Calculated properties

Crystal  Space group  Method  Result
I2 P4 S5  P1, no. 1  r2SCAN+D4  unit cell volume 333.9 Å³; number of atoms in the cell 11; volume per atom 30.35 Å³
BaSrTi$_{2}$O$_{6}$ (BST50)  Fm$\bar{3}$m, no. 225  PBE  unit-cell volume 507.3 Å³; number of atoms in the cell 40
Pd8InB  P3m1  PBEsol  volume of the conventional unit cell (40 atoms) 575.6 Å³; volume per atom 14.39 Å³
As1 Li6 P1  P$\bar{6}$m2, no. 187  PBE  unit-cell volume 124.2 Å³; number of formula units Z 1; volume per atom 15.52 Å³
Ge1 N3 P1 Sr1  I$\bar{4}$, no. 82  r2SCAN  cell volume (48 atoms) 804.0 Å³; volume per atom 16.75 Å³
Ca6 F24 Pt5 Rh1  P$\bar{1}$, no. 2  HSE06  cell volume (Z = 1) 508.3 Å³
Ca2 S4 Sn1  P2/m, no. 10  r2SCAN+rVV10  cell volume (7 atoms) 157.5 Å³
Bi2 Ge2 S2 Te3  R3m, no. 160  r2SCAN+rVV10  unit cell volume (hexagonal axes) 764.1 Å³; number of formula units Z 3